Simulation summary

crystal, symmetry, case, functional, remark, result
"amorphous B2O3-La2O3-SiO2-TiO2 (21.1 mol% La2O3, 12.3 mol% SiO2 and 12.3 mol% TiO2, balance B2O3)", -, -, r2SCAN+rVV10, a learned potential made the glass, P-wave velocity V_P 4.78 km/s; transverse sound velocity 2.52 km/s
AuK3C4N4, "R3c, No. 161", -, HSE, -, computed direct band gap 5.745 eV
Ca2BN, "Pnma, No. 62", -, HSE, -, computed E_g 0.00 eV
GeSeTe, -, "2D sheet, +0.5% biaxial strain in its plane", MS2, -, DOS within ~0.2 eV of E_F 0.463 states/eV per atom; strain energy per atom 0.205 meV/atom; mean normal membrane stress (tension positive) 0.413 N/m
HfAl2Ge, I-4m2, -, r2SCAN+rVV10, -, magnetization M 0.00 μB per atom
SnZnNb4C2, "P-6m2, No. 187", -, r²SCAN, -, ε_2 at 0.5 eV excluding the intraband (Drude) term 69; ε_2 at 0.75 eV excluding the intraband (Drude) term 37; ε_2 at 1 eV excluding the intraband (Drude) term 42; ε_2 at 1.25 eV excluding the intraband (Drude) term 42; ε_2 at 1.5 eV excluding the intraband (Drude) term 24; ε_2 at 2 eV excluding the intraband (Drude) term 17
NiN2Se2, "C2/m, No. 12", electron transport, HSE06 with spin–orbit coupling, -, maximum PF/τ at 300 K 60 ×10¹⁰ W/(m K² s); maximum PF/τ at 600 K 120 ×10¹⁰ W/(m K² s); maximum PF/τ at 900 K 150 ×10¹⁰ W/(m K² s)
VNiRuGa, I-4m2, -, r²SCAN, -, average volume of vanadium atoms by Bader partitioning 9.5 Å3; average volume of nickel atoms by Bader partitioning 12.2 Å3; average volume of ruthenium atoms by Bader partitioning 16.9 Å3; average volume of gallium atoms by Bader partitioning 12.0 Å3
TbFe2Si2, I4/mmm, "(001) surface, ending in Si over 2 Fe", r²SCAN, -, workfunction 4.59 eV
C10H18Cl2N2O4Zn, C2/c, -, r2SCAN with spin–orbit coupling, -, "bandgap (r2SCAN, SOC included) 5.53 eV"
TeSe2, "R-3m, No. 166", -, HSE06 with spin–orbit coupling, -, "a-axis electrical conductivity per relaxation time σ/τ of the undoped material at 300 K 0.017 ×10¹⁸ per Ω m s; a-axis electrical conductivity per relaxation time σ/τ of the undoped material at 600 K 0.51 ×10¹⁸ per Ω m s; a-axis electrical conductivity per relaxation time σ/τ of the undoped material at 900 K 1.9 ×10¹⁸ per Ω m s; σ_c/τ (undoped, 300 K) 0.014 ×10¹⁸ per Ω m s; σ_c/τ (undoped, 600 K) 0.30 ×10¹⁸ per Ω m s; σ_c/τ (undoped, 900 K) 0.92 ×10¹⁸ per Ω m s"
La2O2Te, "P-3m1, No. 164", -, r²SCAN, -, G 46 GPa; elastic modulus (E) 117 GPa